Computed values

We ran GGA-PBEsol on Au2CuIn (#225) and found that its cell volume V (Z = 4) is 265.8 Å³.

When P4As (I4/mmm) is calculated with AM05, the cell volume V is 172.9 Å³ and the number of atoms in the cell is 10.

When CuF (#225) is calculated with GGA-PBEsol, the cell volume V (Z = 4) is 89.87 Å³.

When SrGa2Sn4 (Amm2) is calculated with HSE, the cell volume V (14 atoms) is 419.9 Å³.

When CdPb5S2Se4 (#1) is calculated with MACE-MPA-0 (machine-learned potential), the cell volume V (Z = 1) is 343.8 Å³ and the volume per atom is 28.65 Å³.

When BeAu4O6 (#166) is calculated with GGA-PBE, the cell volume V (hexagonal axes, 33 atoms) is 504.0 Å³.

We ran r²SCAN on Ag3PO4 (#121) and found that its cell volume V (Z = 2) is 228.8 Å³.

When Ho2In (#194) is calculated with r²SCAN, the cell volume V is 164.5 Å³ and the number of formula units Z is 2.

We ran PET-OMat-S (machine-learned potential) on HgSnAs2 (#122) and found that its cell volume V is 477.8 Å³ and its number of atoms in the cell is 16.

When Ba2Fe3O5 (Cmmm) is calculated with GGA-PBEsol, the cell volume V is 289.9 Å³, the number of atoms in the cell is 20 and the volume per atom is 14.49 Å³.

When chalcopyrite ZnGeAs2 is calculated with HISS, the cell volume V (Z = 4) is 356.9 Å³ and the volume per atom is 22.30 Å³.

When SnIrO4 (I41md) is calculated with MACE-MPA-0 (machine-learned potential), the cell volume V is 286.5 Å³ and the number of atoms in the cell is 24.

When L21 Pd2HfGa is calculated with RPBE, the cell volume V is 272.3 Å³ and the number of atoms in the cell is 16.

When NaBO2 (#167) is calculated with HSE, the cell volume V (hexagonal axes, 72 atoms) is 794.2 Å³ and the volume per atom is 11.03 Å³.

We ran GGA-PBE on MgGeV2O8 (#38) and found that its cell volume V (24 atoms) is 285.2 Å³ and its volume per atom is 11.88 Å³.

When CaAl2O4 (#10) is calculated with r²SCAN, the cell volume V (Z = 1) is 75.46 Å³.

We ran r²SCANh on LaBiO2Cl2 (#11) and found that its cell volume V (12 atoms) is 232.7 Å³.

We ran r²SCAN+rVV10 on FeSeS (P213) and found that its cell volume V (12 atoms) is 172.8 Å³ and its volume per atom is 14.40 Å³.

When Sr3Tl2Sn (#65) is calculated with r²SCAN, the cell volume V is 401.8 Å³ and the number of atoms in the cell is 12.

We ran r²SCAN+U+rVV10 on C6H4CuN2O10 (#15) and found that its cell volume V is 882.3 Å³, its number of atoms in the cell is 92 and its volume per atom is 9.590 Å³.

We ran GGA-PBEsol on cubic perovskite CsPbCl3 and found that its cell volume V is 176.0 Å³ and its number of formula units Z is 1.

When RuRh2Ga4 (I4/mmm) is calculated with r²SCAN, the cell volume V is 208.5 Å³ and the number of atoms in the cell is 14.

We ran r²SCAN on Sr2Mg6Ge3 (#189) and found that its cell volume V (11 atoms) is 273.1 Å³.

When K4NaBi11Fe12O38 (#119) is calculated with r²SCAN+rVV10, the cell volume V (132 atoms) is 1906 Å³ and the volume per atom is 14.44 Å³.

We ran r²SCAN on YTa2NbO6 (#40) and found that its cell volume V (Z = 4) is 508.8 Å³.

When Ta2Nb2Ru (#139) is calculated with PET-OMat-S (machine-learned potential), the cell volume V (10 atoms) is 172.8 Å³.

We ran r²SCAN on FeGe2 (#140) and found that its cell volume V is 171.8 Å³ and its number of formula units Z is 4.

When RbAu3Sn4 (P4/mmm) is calculated with r²SCAN, the cell volume V (8 atoms) is 208.7 Å³ and the volume per atom is 26.09 Å³.

We ran rVV10 on TiPtSSe3 (#6) and found that its cell volume V (Z = 1) is 129.7 Å³.

We ran r²SCAN+rVV10 on CsTeO3F (#14) and found that its cell volume V is 476.2 Å³ and its number of atoms in the cell is 24.

When CdTi2O5 (#63) is calculated with HSE, the cell volume V is 467.2 Å³, the number of atoms in the cell is 32 and the volume per atom is 14.60 Å³.

We ran r²SCAN on Pr2Ni12Si7 (P-6) and found that its cell volume V (Z = 1) is 273.6 Å³ and its volume per atom is 13.03 Å³.